At the r²SCAN level, Li2CdZnAs2 (space group R3m) shows a unit cell volume (hexagonal axes) of 340.5 Å³ and a number of formula units Z of 3.
According to HSE06, ScInPbCl6 (space group P312) has a unit cell volume (Z = 1) of 298.9 Å³.
At the rev-vdW-DF2 level, SbGaSe2Te (space group R3m) shows a unit cell volume (hexagonal axes, 30 atoms) of 779.0 Å³.
At the r²SCAN level, Na3PtAu11Pb3 (space group P3m1) shows a unit cell volume (18 atoms) of 371.0 Å³ and a volume per atom of 20.61 Å³.
At the PBEsol level, TaC (space group P-62m) shows a unit cell volume (Z = 3) of 71.34 Å³.
At the r²SCAN level, Mn2PtN (space group Pmmn) shows a unit cell volume of 96.96 Å³ and a number of atoms in the cell of 8.
At the HSE06 level, ScFe4Au (space group F-43m) shows a unit cell volume (24 atoms) of 354.2 Å³ and a volume per atom of 14.76 Å³.
According to PBE, CrB-type SrGe (space group Cmcm) has a unit cell volume (Z = 4) of 234.5 Å³.
According to r²SCAN+rVV10, Bi2O3 (space group Pbca) has a unit cell volume of 689.6 Å³ and a number of atoms in the cell of 40.
At the MACE-MPA-0 (machine-learned potential) level, hexagonal LiO shows a unit cell volume (8 atoms) of 69.46 Å³.
According to PET-MAD-S 1.6 (machine-learned potential), LiGaSe2 (space group P-4m2) has a unit cell volume (4 atoms) of 92.41 Å³.
At the MACE-MPA-0 (machine-learned potential) level, Ni4Rh5Zn (space group P4/mmm) shows a unit cell volume (Z = 1) of 130.3 Å³.
At the r²SCAN level, IrNi2ZnB (space group P4/mmm) shows a unit cell volume (Z = 1) of 58.24 Å³.
At the r²SCAN+SOC level, CaPt3Si (space group I4mm) shows a unit cell volume (10 atoms) of 177.1 Å³ and a volume per atom of 17.71 Å³.
At the PW91 level, MgHgH3F (space group Amm2) shows a unit cell volume of 146.1 Å³ and a number of atoms in the cell of 12.
According to r²SCAN, HfZr3Zn2Al6 (space group R3m) has a unit cell volume (hexagonal axes) of 616.5 Å³, a number of formula units Z of 3 and a volume per atom of 17.12 Å³.